First-principles data

BaPb2O2Te in P21/m
functional: r2SCAN+rVV10
elastic constant (C11): 43.1 GPa
elastic constant (C12): 22.8 GPa
elastic constant (C13): 13.3 GPa
elastic constant (C22): 92.1 GPa
elastic constant (C23): 20.1 GPa
elastic constant (C33): 54.0 GPa

ordered Hf0.5Ti0.5Rh3 in P4/mmm, (001) in-plane biaxial strain of +1.2%
functional: r²SCAN
lattice constant a: 5.550 Å
lattice constant c: 3.808 Å
density: 11.94 g/cm³
mean distance to the nearest neighbour: 2.716 Å
shortest distance from Hf to its first shell of neighbours: 2.772 Å
longest distance from Hf to its first shell of neighbours: 2.775 Å

sodalite-type Sr4Al6O12Te
functional: r²SCAN
remark: signs depend on the cell's orientation
second-harmonic coefficient (d14): -1.12 pm/V

Hf3SnO8 in I-42m, (001) in-plane biaxial strain of +2.4%
functional: r2SCAN+D3(BJ)-ATM
lowest optical phonon at the zone centre (negative if imaginary): 40.87 cm⁻¹
mean electronic relative permittivity: 4.730
long-wavelength refractive index (mean over directions): 2.175
birefringence (extraordinary less ordinary index): -0.124

Nb(HPO3)2 in P-1
functional: r2SCAN+rVV10
exfoliation energy: 16.9 meV/Å²
exfoliation energy: 37 meV/atom
layer ionisation energy: 3.60 eV
layer electron affinity: 2.97 eV

AuPbBi in F-43m
functional: MS0
computed band gap: 0.00 eV

La2NiRh3Si4 in P-4m2
functional: r²SCAN
volume: 17.3 Å³ per atom

Ge3TeSe2 in P21/m, negative charge carriers (e⁻)
functional: r2SCAN with spin–orbit coupling
remark: The undoped crystal's own electrons and holes change the coefficient by 10 μV/K or more up to 10¹⁸ per cm³ at 300 K, up to 10¹⁹ at 600 K and up to 10²⁰ at 900 K, and the second set's often at heavier doping and lower temperature too. Those values hang on the gap, and on giving electrons and holes the same relaxation time. r2SCAN usually makes a gap too narrow. HSE06 gives these bands a gap of 0.42 eV
highest power factor over relaxation time (with a coefficient of at least 100 microvolt per K, 300 K): 6.0 ×10¹⁰ W/(m K² s)

Ba3V2S7 in P63
functional: r2SCAN+rVV10 and PBEsol+U
static dielectric constant: 13.0

Mg3B4O in R-3m, spin-orbit: if heavy
functional: r2SCAN with the coupling to phonons
Sommerfeld coefficient γ in r2SCAN, with any correction for spin-orbit coupling: 5.49 mJ/(mol K²)

Ag7Cu in P4/mmm, -1% biaxial strain in the (110) plane
functional: r²SCAN
volume: 16.5 Å³ per atom

SrSi6N8 in Imm2, negative charge carriers (e⁻)
functional: r2SCAN with spin–orbit coupling
highest power factor over relaxation time (300 K): 6.5 ×10¹⁰ W/(m K² s)
highest power factor over relaxation time (600 K): 15 ×10¹⁰ W/(m K² s)
highest power factor over relaxation time (900 K): 21 ×10¹⁰ W/(m K² s)

Mo2Al in P-3m1
functional: r²SCAN
plasma frequency: 5.95 eV
rms Fermi velocity: 6.72 ×10⁵ m/s
resistivity times mean free path: 9.75 ×10⁻¹⁶ Ω m²
lowest plasma frequency: 5.26 eV
highest plasma frequency: 6.26 eV
resistivity times mean free path along best axis: 8.95 ×10⁻¹⁶ Ω m²

BiScTeO6 in P-31c
functional: r²SCAN
strongest infrared line: 377 cm-1
strongest infrared line's intensity: 2342 km/mol
total infrared intensity: 9771 km/mol
highest polar longitudinal frequency: 713 cm-1

Fe7Co9 in Pm-3m
functional: r²SCAN
bulk modulus: 201 GPa

YGaSi in I41md
functional: r²SCAN
field gradient Vzz (Si): -1.71 ×10²¹ V/m²
field gradient's asymmetry (Si): 0.43